r2SCAN+rVV10 run on MoSe2O7 (P1) finished: unit cell volume = 141.1 Å³, number of formula units Z = 1, volume per atom = 14.11 Å³
DFT (r2SCAN) run on Al₅Au₃Sc₂ (No. 36) finished: cell volume (40 atoms) = 709.6 Å³, volume per atom = 17.74 Å³
DFT-PBEsol run on Al₆Na₂Zn₁₁ (No. 166) finished: unit cell volume (hexagonal axes, Z = 3) = 928.0 Å³
DFT-PBE run on CaC2-type C₂La finished: unit cell volume (6 atoms) = 102.7 Å³, volume per atom = 17.11 Å³
DFT (r2SCAN) run on ZnGa3ON3 (P1) finished: cell volume = 368.0 Å³, number of formula units Z = 4
PET-MAD-S 1.6 (machine-learned potential) run on AlGa₂In₃Sb₆ (No. 156) finished: unit cell volume = 384.2 Å³, number of atoms in the cell = 12
DFT (r2SCAN) run on Rb2LiGaF6 (R-3m) finished: cell volume (hexagonal axes, Z = 6) = 838.2 Å³
r2SCAN+rVV10 run on Cs18CrAs14O4I10 (P1) finished: unit cell volume (Z = 1) = 1882 Å³
r2SCAN+rVV10 run on Cr₂Mn₃S₆ (No. 12) finished: conventional cell volume (22 atoms) = 378.2 Å³
DFT (r2SCAN) run on P₅S (No. 44) finished: cell volume = 590.2 Å³, number of formula units Z = 4
DFT-PBEsol run on MgO₄Sr (No. 5) finished: unit cell volume (Z = 2) = 145.5 Å³
DFT (r2SCAN) run on EuRh3C (Pm-3m) finished: volume of the conventional unit cell = 73.25 Å³, number of formula units Z = 1, volume per atom = 14.65 Å³
PET-MAD-S 1.6 (machine-learned potential) run on AgCd₃Pt₆ (No. 6) finished: cell volume V = 165.0 Å³, number of formula units Z = 1, volume per atom = 16.50 Å³
DFT (r2SCAN) run on AlCuIn₄Te₈ (No. 111) finished: unit cell volume = 481.9 Å³, number of formula units Z = 1, volume per atom = 34.42 Å³
r2SCAN+rVV10 run on ordered InSb₀.₅P₀.₅ (No. 122) finished: conventional cell volume = 475.5 Å³, number of atoms in the cell = 16
DFT-PBEsol run on CSi₅ (No. 44) finished: volume of the conventional unit cell (Z = 2) = 195.2 Å³
DFT-PBEsol run on Fe2PtNi9 (Cmmm) finished: volume of the conventional unit cell = 263.4 Å³, number of formula units Z = 2
MACE-MPA-0 (machine-learned potential) run on AuFePt₂ (No. 123) (remark: not the ground state) finished: unit-cell volume = 61.85 Å³, number of formula units Z = 1
DFT (LDA) run on cubic CuSe₂ finished: unit cell volume = 218.4 Å³, number of formula units Z = 4
DFT (r2SCAN) run on BaIn₆Pd₄ (No. 121) finished: unit cell volume = 506.2 Å³, number of formula units Z = 2
DFT (r2SCAN) run on Au₂CaGaZn₂ (No. 164) finished: cell volume (Z = 1) = 114.4 Å³, volume per atom = 19.07 Å³
DFT (r2SCAN) run on BaFeAl3 (Pm-3m) finished: unit cell volume = 105.6 Å³, number of formula units Z = 1
DFT-PBEsol run on OTi (No. 189) finished: unit cell volume = 60.38 Å³, number of formula units Z = 3
DFT (r2SCAN) run on OSr₂Te (No. 129) finished: cell volume V = 218.0 Å³, number of formula units Z = 2
DFT-PBEsol run on PbRuO3 (Pm-3m) finished: unit-cell volume (Z = 1) = 60.39 Å³
DFT-PBEsol run on YbPt3 (Pm-3m) finished: unit-cell volume = 65.87 Å³, number of atoms in the cell = 4
DFT-PBEsol run on BaHgP₂Sr (No. 36) finished: unit-cell volume = 547.7 Å³, number of formula units Z = 4
hybrid DFT (HSE06) run on CdCsLuTe₃ (No. 63) finished: unit cell volume = 910.3 Å³, number of atoms in the cell = 24
DFT-PBEsol run on Ca2NH (P-3m1) finished: volume of the conventional unit cell = 62.98 Å³, number of atoms in the cell = 4
r2SCAN+rVV10 run on LaIn2I5 (Amm2) finished: unit cell volume = 1263 Å³, number of atoms in the cell = 32
DFT (r2SCAN) run on PdPtTi₂ (No. 123) finished: volume of the unit cell (4 atoms) = 61.10 Å³
DFT-PBE run on Co₂MnPt (No. 99) finished: volume of the conventional unit cell (Z = 2) = 101.6 Å³